DFT results

Q: What does DFT (r2SCAN) give for Ta5Cu (P-1, No. 2)?
A: The unit cell volume (6 atoms) is 102.6 Å³.

Task: estimate the PET-MAD-S 1.6 (machine-learned potential) result for K2HgSiSe4 (I-42m, No. 121).
Answer: unit cell volume (16 atoms) 440.7 Å³

Task: estimate the PET-OMAD-S (machine-learned potential) result for Sn3Si7 (I-4m2, No. 119).
Answer: unit cell volume 475.6 Å³, number of formula units Z 2 and volume per atom 23.78 Å³

Q: What does DFT (r2SCAN) give for Be2Al2O5 (P2221, No. 17)?
A: The unit cell volume (18 atoms) is 330.7 Å³ and the volume per atom is 18.37 Å³.

Q: What does HSE06+D3(BJ) give for Sc3BrCl2I6 (Cm, No. 8)?
A: The unit cell volume (Z = 2) is 944.9 Å³.

Q: What does hybrid DFT (HSE06) give for Hg3AsS4Br (P63mc, No. 186)?
A: The unit cell volume is 492.3 Å³ and the number of formula units Z is 2.

Task: estimate the DFT-PBEsol result for ZnCuMo2O8 (P-1, No. 2).
Answer: unit cell volume (Z = 1) 137.4 Å³

Q: What does GAM give for CaZrP2 (R-3m, No. 166)?
A: The unit cell volume (hexagonal axes, 12 atoms) is 252.5 Å³ and the volume per atom is 21.04 Å³.